Computed values

According to r2SCAN+rVV10, the cubic AuZn(100)/rhombohedral Sb₂TeSe₂(0001) interface (remark: this method failed a lab check: work of separation) has a work of separation of 0.66 J/m².
According to r2SCAN+rVV10, the tetragonal YSi₂(001)/rhombohedral Zr₃O(101̄1) interface has a work of separation of 3.39 J/m², a shortest distance across of 2.64 Å and a contact potential of 1.31 eV.
According to r2SCAN+rVV10, P4/mmm TlAlF4(001) on R-3m B6As(10-11) has a work of separation of 0.59 J/m², a shortest distance across of 2.26 Å and an interface dipole of -1.22 eV.
At the r2SCAN+rVV10 level, the fcc Al(110)/cubic CuBr(110) interface (remark: this method failed a lab check: work of separation) shows a work of separation of 1.00 J/m².
At the r2SCAN+rVV10 level, the orthorhombic V₂B₃(010)/cubic YB₆(110) interface shows a work of separation of 4.65 J/m², a shortest distance across of 1.67 Å and a contact potential of -1.34 eV.
According to r2SCAN+rVV10, the tetragonal Zr₅Te₄(110)/fcc Au(110) interface, lattice match 4 has a work of separation of 1.57 J/m², a shortest distance across of 2.69 Å and a contact potential of -1.51 eV.
At the r2SCAN+rVV10 level, Pnma PdGe(011) on C2/m As2Te3(001) (remark: this method failed a lab check: work of separation) shows a work of separation of 0.843 J/m².
According to r2SCAN+rVV10, the α-MoGe₂(001)/monoclinic Zn₃Mo₂O₉(001) interface (remark: this method failed a lab check: work of separation) has a work of separation of 1.15 J/m².
According to r2SCAN+rVV10, the hcp Os(101̄0)/tetragonal Sr₄As₂O(110) interface (remark: this method failed a lab check: work of separation) has a work of separation of 1.71 J/m².
According to r2SCAN+rVV10, the CaCu5-type ThIr₅(0001)/cubic Si(100) interface (remark: this method failed a lab check: work of separation) has a work of separation of 5.04 J/m².
At the r2SCAN+rVV10 level, the rhombohedral Ba₃Nb₂O₈(0001)/trigonal Pr₂O₃(0001) interface shows a work of separation of 0.778 J/m², a shortest distance across of 2.43 Å and an interface dipole of -1.98 eV.
According to r2SCAN+rVV10, the cubic GaAs(110)/cubic SiGe(110) interface has a work of separation of 2.37 J/m², a shortest distance across of 2.38 Å and an interface dipole of -0.25 eV.
At the r2SCAN+rVV10 level, R-3m SrCN2(01-12) on Ibam Ba2ZnAs2(010) shows a work of separation of 0.553 J/m², a shortest distance across of 2.80 Å and an interface dipole of -0.192 eV.
At the r2SCAN+rVV10 level, the trigonal MgI₂(0001)/rhombohedral RbLaO₂(0001) interface shows a work of separation of 0.154 J/m², a shortest distance across of 3.76 Å and an interface dipole of 0.956 eV.
According to r2SCAN+rVV10, I4/mcm CoSn2(101) on P-31m CaSb2O6(10-12) (remark: this method failed a lab check: work of separation) has a work of separation of 1.11 J/m².
At the r2SCAN+rVV10 level, P-3m1 La2O2Se(01-11) on P21/c Ba3P14(10-1) shows a work of separation of 0.36 J/m², a shortest distance across of 3.09 Å and an interface dipole of -0.33 eV.
At the r2SCAN+rVV10 level, the tetragonal WSi₂(101)/orthorhombic ZnGeN₂(100) interface (remark: this method failed a lab check: work of separation) shows a work of separation of 2.30 J/m².
At the r2SCAN+rVV10 level, the cubic TiN(100)/tetragonal Pr₂O₂Te(103) interface (remark: this method failed a lab check: work of separation) shows a work of separation of 0.970 J/m².
At the r2SCAN+rVV10 level, the cubic SrPd₂(111)/rhombohedral Bi₂Te₂Se(0001) interface (remark: this method failed a lab check: work of separation) shows a work of separation of 1.17 J/m².
According to r2SCAN+rVV10, the cubic NiAl(110)/SnSe(100) [Pnma] interface (remark: this method failed a lab check: work of separation) has a work of separation of 0.89 J/m².
At the r2SCAN+rVV10 level, the rhombohedral RbHoSe₂(101̄1)/cubic Si(100) interface shows a work of separation of 0.912 J/m², a shortest distance across of 2.30 Å and an interface dipole of -1.93 eV.
According to r2SCAN+rVV10, the cubic TaN(100)/tetragonal MoO₂(001) interface has a work of separation of 2.60 J/m², a shortest distance across of 1.89 Å and a contact potential of -1.26 eV.
At the r2SCAN+rVV10 level, Ag(111) on MgF2(101) (rutile structure) (remark: this method failed a lab check: a work of adhesion's change between two substrates) shows a work of separation of 0.440 J/m², a work of adhesion (at most twice the metal's surface energy) of 0.438 J/m² and a contact angle of 130 degrees.
According to r2SCAN+rVV10, the orthorhombic Cu₂GeTe₃(121)/tetragonal Sr₄As₂O(101) interface (remark: this method failed a lab check: work of separation) has a work of separation of 0.90 J/m².